Computed values

Task: estimate the r2SCAN result for BCNb2 [Cmcm].
Answer: net moment per formula unit 0.00 μB

Q: What does r2SCAN give for Ti2Sn [Cmcm]?
A: The net moment per formula unit is 0.1 μB.

Task: estimate the HSEsol result for ZrI2 [P63/mmc].
Answer: net moment per formula unit 0.00 μB

Task: estimate the r2SCAN result for CaGd2InN [P4/mmm].
Answer: net moment per formula unit 0.00 μB

Q: What does LAK give for CoIrPt4 [Cmmm] (remark: another spin order may be lower)?
A: The net moment per formula unit is 4.73 μB.

Task: estimate the r2SCAN result for Be8Cd15O24Ru [P1].
Answer: net moment per formula unit 0.00 μB

Task: estimate the LDA result for Co2MnSn [P4/mmm].
Answer: net moment per formula unit 4.95 μB

Task: estimate the PBE result for Co3FeMnPt3 [P4mm] (remark: another spin order may be lower).
Answer: net moment per formula unit 12.10 μB

Task: estimate the r²SCAN+rVV10 result for Br3Cl2Sc [C2/m].
Answer: net moment per formula unit 0.00 μB

Q: What does r²SCAN+rVV10 give for CdCu2SSnTe3 [Cm]?
A: The net moment per formula unit is 0.00 μB.

Q: What does r2SCAN give for Sc4Cu2O [I4/mmm] (remark: the magnetic order is undecided)?
A: The net moment per formula unit is 0.78 μB.

Task: estimate the r2SCAN result for wurtzite GaN.
Answer: net moment per formula unit 0.00 μB

Task: estimate the r²SCAN+rVV10 result for GeMnTe3 [R-3].
Answer: net moment per formula unit 4.0 μB

Task: estimate the rev-vdW-DF2 result for CsLiO [P4/nmm].
Answer: net moment per formula unit 0.00 μB

Q: What does r²SCAN+rVV10 give for Ac2GaN3 [Pnma]?
A: The net moment per formula unit is 0.00 μB.

Q: What does PBEsol give for Cl2CoF2Ni [Cmmm] (remark: another spin order may be lower)?
A: The net moment per formula unit is 1.00 μB.